{"compound": "ReNb2S3Se3", "space_group": "#156", "method": "PBEsol+DMFT", "electronic specific-heat coefficient γ [mJ/(mol K²)]": 23.517}
{"compound": "Pd2NiSi4", "space_group": "#12", "system": "uniaxial [100] strain of +1.6%, laterally clamped", "method": "PBEsol+DMFT", "electronic specific-heat coefficient γ [mJ/(mol K²)]": 5.607}
{"compound": "ScInTe2", "space_group": "#166", "method": "PBEsol", "entropy at 298.15 K [J/(mol K)]": 181.76}
{"compound": "BaZrCo2", "space_group": "#123", "method": "PBEsol+DMFT", "electronic specific-heat coefficient γ [mJ/(mol K²)]": 20.596}
{"compound": "NiAu", "system": "(001) film, about 14 Å thick, with Cu for the outermost Au", "method": "PBEsol+DMFT", "electronic specific-heat coefficient γ [mJ/(mol K²)]": 15.454}
{"compound": "CoPtCu10", "space_group": "#12", "method": "PBEsol+DMFT", "electronic specific-heat coefficient γ [mJ/(mol K²)]": 52.48}
{"compound": "Zr2NiSi", "space_group": "#11", "method": "r2SCAN, harmonic", "upper edge divided by lower edge of the lowest-frequency gap in the r2SCAN phonon spectrum (set to 1 without a gap)": 1.47, "zero-point energy (ZPE) calculated with r2SCAN [meV atom⁻¹]": 35.8, "phonon entropy at 298 K calculated with r2SCAN [J/(mol K)]": 120.4}
{"compound": "Zr3NiO", "space_group": "#63", "method": "r²SCAN", "constant-volume heat capacity (Cv, 50 K) [J/(mol K)]": 26.5, "constant-volume heat capacity (Cv, 100 K) [J/(mol K)]": 68.5, "constant-volume heat capacity (Cv, 200 K) [J/(mol K)]": 102.5, "constant-volume heat capacity (Cv, 298 K) [J/(mol K)]": 113.5, "constant-volume heat capacity (Cv, 600 K) [J/(mol K)]": 121.5, "constant-volume heat capacity (Cv, 1000 K) [J/(mol K)]": 123.5}
{"compound": "barium manganese arsenide (BaMn2As2)", "space_group": "#139", "method": "r²SCAN", "S_vib(50 K) [J/(mol K)]": 25.5, "S_vib(100 K) [J/(mol K)]": 72.0, "S_vib(200 K) [J/(mol K)]": 142.5, "S_vib(298 K) [J/(mol K)]": 189.0, "S_vib(600 K) [J/(mol K)]": 274.0, "S_vib(1000 K) [J/(mol K)]": 337.0}
{"compound": "BaCoNiP2(100)", "space_group": "#119", "system": "3.8 Å slab", "method": "PBEsol+DMFT", "electronic specific-heat coefficient γ [mJ/(mol K²)]": 17.015}
{"compound": "SrGaGe", "space_group": "#194", "method": "r²SCAN", "energy above the convex hull [meV atom⁻¹]": 0.0, "cohesive energy of the solid [eV/atom]": 3.47, "density of states at the Fermi energy [per eV per atom]": 0.33, "unrenormalized Sommerfeld coefficient γ_0 [mJ/(mol K²)]": 2.34, "volumetric mass density [g cm⁻³]": 5.11}
{"compound": "PdGeS3", "space_group": "#12", "method": "r2SCAN+rVV10", "constant-volume heat capacity (Cv, 50 K) [J/(mol K)]": 27.5, "constant-volume heat capacity (Cv, 100 K) [J/(mol K)]": 58.5, "constant-volume heat capacity (Cv, 200 K) [J/(mol K)]": 95.5, "constant-volume heat capacity (Cv, 298 K) [J/(mol K)]": 109.5, "constant-volume heat capacity (Cv, 600 K) [J/(mol K)]": 120.5, "constant-volume heat capacity (Cv, 1000 K) [J/(mol K)]": 123.0}
{"compound": "CdAl3(BO3)4", "space_group": "#155", "method": "r²SCAN", "energy above the convex hull [meV atom⁻¹]": 34, "cohesive energy of the solid [eV/atom]": 6.19, "density of states at the Fermi energy [per eV per atom]": 0.13, "unrenormalized Sommerfeld coefficient γ_0 [mJ/(mol K²)]": 6.0, "volumetric mass density [g cm⁻³]": 3.95}
{"compound": "cementite (Fe3C)", "space_group": "Pnma", "method": "r²SCAN", "energy above the convex hull [meV atom⁻¹]": 157, "cohesive energy of the solid [eV/atom]": 5.25, "density of states at the Fermi energy [per eV per atom]": 0.59, "unrenormalized Sommerfeld coefficient γ_0 [mJ/(mol K²)]": 5.52, "volumetric mass density [g cm⁻³]": 7.75, "experiment": "Sommerfeld coefficient 6.24 mJ/(mol K²), density 7.694 g/cm³ (298 K)"}
{"compound": "Ag3ZrBr2Cl6", "space_group": "#12", "method": "r2SCAN+rVV10", "energy above the convex hull [meV atom⁻¹]": 27, "cohesive energy of the solid [eV/atom]": 3.38, "density of states at the Fermi energy [per eV per atom]": 0.56, "unrenormalized Sommerfeld coefficient γ_0 [mJ/(mol K²)]": 16.0, "volumetric mass density [g cm⁻³]": 4.35}
{"compound": "Sc9In2Ga", "space_group": "P4/mmm", "method": "r²SCAN", "energy above the convex hull [meV atom⁻¹]": 32, "cohesive energy of the solid [eV/atom]": 4.02, "density of states at the Fermi energy [per eV per atom]": 0.62, "unrenormalized Sommerfeld coefficient γ_0 [mJ/(mol K²)]": 17.4, "volumetric mass density [g cm⁻³]": 4.33}